First-principles data

Crystal & Symmetry & Theory & Result \\
\hline
Rh$_{3}$Te$_{4}$ & C2/m, No. 12 & r²SCAN & solar absorptance α$_{s}$ (flat surface) 45 %; localized surface plasmon resonance quality factor −ε$_{1}$/ε$_{2}$ at 633 nm 0.11; optical reflectivity at a wavelength of 633 nm 54 %; daylight transmission through a film of thickness 10 nm 29 % \\
germanium antimonide (GeSb) & Fm-3m, No. 225 & r²SCAN & solar absorptance α$_{s}$ (flat surface) 9 %; localized surface plasmon resonance quality factor −ε$_{1}$/ε$_{2}$ at 532 nm 3.48; optical reflectivity at a wavelength of 532 nm 91 %; T$_{vis}$ (daylight, 10 nm thick film) 15 %; reflectivity difference ΔR between polarisations at λ = 532 nm 0 points \\
LuPtP & P-6m2, No. 187 & r²SCAN & solar absorptance α$_{s}$ (flat surface) 52 %; localized surface plasmon resonance quality factor −ε$_{1}$/ε$_{2}$ at 633 nm 0.00; optical reflectivity at a wavelength of 633 nm 46 %; T$_{vis}$ (daylight, 10 nm thick film) 35 %; reflectivity difference ΔR between polarisations at λ = 633 nm 15 points \\
LiPdSb & F-43m, No. 216 & r²SCAN & solar absorptance α$_{s}$ (flat surface) 19 %; localized surface plasmon resonance quality factor −ε$_{1}$/ε$_{2}$ at 633 nm 5.42; optical reflectivity at a wavelength of 633 nm 91 %; T$_{vis}$ (daylight, 10 nm thick film) 69 % \\
In$_{4}$NbMoS$_{4}$ & P-6m2, No. 187 & r²SCAN & solar absorptance α$_{s}$ (flat surface) 35 %; localized surface plasmon resonance quality factor −ε$_{1}$/ε$_{2}$ at 633 nm 0.52; optical reflectivity at a wavelength of 633 nm 60 %; T$_{vis}$ (daylight, 10 nm thick film) 41 % \\
Lu$_{2}$B & P-3m1, No. 164 & r²SCAN & solar absorptance α$_{s}$ (flat surface) 44 %; localized surface plasmon resonance quality factor −ε$_{1}$/ε$_{2}$ at 633 nm 0.33; optical reflectivity at a wavelength of 633 nm 55 %; reflectivity difference ΔR between polarisations at λ = 633 nm 2 points; principal plasma energy ratio ħω_p,mid/ħω_p,max 1 \\
Li$_{2}$CaHg & Fm-3m, No. 225 & r²SCAN+rVV10 & solar absorptance α$_{s}$ (flat surface) 40 %; localized surface plasmon resonance quality factor −ε$_{1}$/ε$_{2}$ at 555 nm 0.69; optical reflectivity at a wavelength of 555 nm 55 %; T$_{vis}$ (daylight, 10 nm thick film) 47 %; reflectivity difference ΔR between polarisations at λ = 555 nm 0 points; principal plasma energy ratio ħω_p,mid/ħω_p,max 1 \\
SrHg$_{2}$Tl & P4/mmm, No. 123 & r²SCAN & solar absorptance α$_{s}$ (flat surface) 20 %; localized surface plasmon resonance quality factor −ε$_{1}$/ε$_{2}$ at 532 nm 1.93; optical reflectivity at a wavelength of 532 nm 77 %; T$_{vis}$ (daylight, 10 nm thick film) 45 %; reflectivity difference ΔR between polarisations at λ = 532 nm 1 points \\
NiCuAl$_{2}$ & P4/mmm, No. 123 & r²SCAN & solar absorptance α$_{s}$ (flat surface) 37 %; localized surface plasmon resonance quality factor −ε$_{1}$/ε$_{2}$ at 350 nm 0.28; optical reflectivity at a wavelength of 350 nm 48 %; T$_{vis}$ (daylight, 10 nm thick film) 18 %; reflectivity difference ΔR between polarisations at λ = 350 nm 10 points; principal plasma energy ratio ħω_p,mid/ħω_p,max 1 \\
Mg$_{4}$Pt$_{5}$ZnGe$_{5}$ & I-4, No. 82 & r²SCAN & solar absorptance α$_{s}$ (flat surface) 25 %; localized surface plasmon resonance quality factor −ε$_{1}$/ε$_{2}$ at 633 nm 2.54; optical reflectivity at a wavelength of 633 nm 83 %; T$_{vis}$ (daylight, 10 nm thick film) 57 %; reflectivity difference ΔR between polarisations at λ = 633 nm 1 points; principal plasma energy ratio ħω_p,mid/ħω_p,max 0.98 \\
BaPt2 & Fd-3m & r²SCAN & solar absorptance α$_{s}$ (flat surface) 47 %; localized surface plasmon resonance quality factor −ε$_{1}$/ε$_{2}$ at 633 nm 0.00; optical reflectivity at a wavelength of 633 nm 57 %; T$_{vis}$ (daylight, 10 nm thick film) 19 %; reflectivity difference ΔR between polarisations at λ = 633 nm 0 points; principal plasma energy ratio ħω_p,mid/ħω_p,max 1 \\
LiAuIn$_{4}$ & I4/mcm, No. 140 & r²SCAN & solar absorptance α$_{s}$ (flat surface) 26 %; localized surface plasmon resonance quality factor −ε$_{1}$/ε$_{2}$ at 300 nm 1.85; optical reflectivity at a wavelength of 300 nm 75 %; T$_{vis}$ (daylight, 10 nm thick film) 15 % \\